First-principles data

[r2SCAN + SOC] Li₂CuTaSe₄ in #111: r2SCAN gap with SOC = 2.08 eV
[PBEsol] BaTm₆₃ in #225: incompressibility = 45 GPa
[r2SCAN+rVV10] PdHg(101) (P4/mmm)/TiO₂(110) (P4₂/mnm) (remark: this method failed a lab check: work of separation): work of separation per unit area = 0.62 J m-2
[HSE06] BaAgP₃O₉ in #19, (001) slab, O-terminated, with O and BaO beneath, from the bulk band edges: surface EA = 1.50 eV
[r2SCAN + SOC] BaCuSeF in #129: ratio of electrical conductivity to relaxation time at 900 K without doping = 0.00023 ×10¹⁸ per Ω m s
[WC] YZnIn₂ in #123, Sc-on-Y substitution (Sc_Y), substituted fraction x = 1/8: density of states within about 0.4 eV of the Fermi energy = 0.388 states/eV per atom
[r2SCAN+rVV10 and r2SCAN] C₁₀H₂₄BrN₂NaO₅ in #5: elastic modulus c46 = -0.6 GPa
[r2SCAN+rVV10] Na₆PbBr₈ in #225: ΔH_f = -1.64 eV per atom
[r2SCAN with HSE06 band edges] CuScS₂ in #156, Mg-on-Sc substitution (Mg_Sc): (−/0) acceptor level above the valence band = 0.03 eV, (−/0) acceptor level below the conduction band = 1.86 eV
[r2SCAN] BiSF in P63/mmc: principal EFG component V_zz at the S site = 2.46 ×10²¹ V/m², asymmetry parameter of the electric field gradient at S = 0.00, S quadrupolar coupling magnitude = 4.12 MHz, highest pure quadrupole resonance frequency of sulfur = 2.06 MHz
[r2SCAN+rVV10] C₁₈H₂₀MnN₄O₈ in #2: vibrational contribution to the free energy at 50 K = 204 meV/atom, vibrational contribution to the free energy at 100 K = 202 meV/atom, vibrational contribution to the free energy at 200 K = 196 meV/atom, vibrational contribution to the free energy at 298 K = 187 meV/atom, vibrational contribution to the free energy at 600 K = 137 meV/atom, vibrational contribution to the free energy at 1000 K = 34 meV/atom
[r2SCAN] ZrRhGe in #62: phonon energy ħω below which 50% of the resistivity ρ(77 K) arises = 14 meV
[r2SCAN+rVV10] Na2LiPSe4 in I-4: energy separation between the two highest valence bands = 0.00 eV
[r2SCAN] LiNi₂S₂ in #164 (remark: the magnetic order is undecided): net spin moment = 0.28 Bohr magnetons per atom
[r2SCAN+rVV10] orthorhombic PdSe₂ in #61: vibrational contribution to the free energy at 50 K = 28 meV/atom, vibrational contribution to the free energy at 100 K = 24 meV/atom, vibrational contribution to the free energy at 200 K = 2 meV/atom, vibrational contribution to the free energy at 298 K = -30 meV/atom, vibrational contribution to the free energy at 600 K = -173 meV/atom, vibrational contribution to the free energy at 1000 K = -422 meV/atom
[r2SCAN+rVV10] C₉H₅CrNO₄ in #14: energy above hull (E_hull) = 393 meV/atom, cohesive energy per atom = 5.40 eV per atom, calculated density = 1.91 g/cm³